Calculations on Si2Te (Cmcm) with r²SCAN+rVV10 yield a volume of the conventional unit cell (Z = 4) of 310.8 Å³.
Calculations on Ti2Re (I4/mmm, No. 139) with r2SCAN yield a unit cell volume of 96.18 Å³ and a number of formula units Z of 2.
Calculations on Sr2HfPbO6 (Fm-3m, No. 225) with PBE yield a unit cell volume (Z = 4) of 595.9 Å³.
With LDA, we obtain for MoNiGe (P-6m2, No. 187) a volume of the unit cell (3 atoms) of 38.93 Å³.
Calculations on LaNiGa3 (I4mm, No. 107) with PBEsol yield a cell volume V of 182.6 Å³ and a number of formula units Z of 2.
With r2SCAN, we obtain for GeSi2C2Sn (I-4m2, No. 119) a unit cell volume of 185.3 Å³, a number of formula units Z of 2 and a volume per atom of 15.44 Å³.
Calculations on Cd4HgTe5 (Imm2, No. 44) with MACE-MPA-0+D3(BJ) (machine-learned potential) yield a cell volume of 702.9 Å³, a number of atoms in the cell of 20 and a volume per atom of 35.15 Å³.
With r²SCAN+rVV10, we obtain for NaLiMnS2 (P3m1, No. 156) a unit-cell volume (Z = 1) of 93.05 Å³.